Crystal & Symmetry & Case & Functional & Adsorption energy of H in the RPA [eV] \\
\hline
hexagonal LuPtP (lutetium platinum phosphide) & P$\bar{6}$m2, no. 187 & (10$\bar{1}$1) facet, sites: 1 & RPA, on RPBE's structures & -0.66 \\